Simulation summary

Calculations on PtPdGe2 [Pmn21] with PET-MAD-S 1.6 (machine-learned potential) yield a formation energy of -0.46 eV/atom.
With r2SCAN, we obtain for Ni3Pt5Fe2 [C2/m] (remark: doubtful: it includes the strain energy of another functional's geometry) a formation energy of -0.26 eV/atom.
With MACE-MPA-0+D3(BJ) (machine-learned potential), we obtain for BiSb3P4Te4 [P1] a formation energy of 0.11 eV/atom.
With r2SCAN+rVV10, we obtain for Ca3Ga2Si3O12 [Ia-3d] a formation energy of -3.06 eV/atom.
Calculations on HfSe3 [Cmcm] with r2SCAN+rVV10 (remark: doubtful: it includes the strain energy of another functional's geometry) yield a formation energy of -1.17 eV/atom.
Calculations on Ag2Sc [I4/mmm] with r2SCAN yield a formation energy of -0.30 eV/atom.
With r2SCAN, we obtain for PdRhSrGe2 [I-4m2] a formation energy of -0.75 eV/atom.
Calculations on AlLaLi2S4 [I-42m] with r2SCAN yield a formation energy of -1.78 eV/atom.
With PET-OMat-S (machine-learned potential), we obtain for Cd2Pb [Fm-3m] a formation energy of 0.17 eV/atom.
With r2SCAN, we obtain for FeRhS4 [P21/c] a formation energy of -0.48 eV/atom.
Calculations on anti-NiAs-type RhB with LDA yield a formation energy of -0.39 eV/atom.
Calculations on Pd2Pt2SeS3 [P-4m2] with r2SCAN yield a formation energy of -0.47 eV/atom.